- Sn3Si (space group P-4m2): DFT (PBEsol) volume of the conventional unit cell 123.7 Å³, number of atoms in the cell 4, volume per atom 30.91 Å³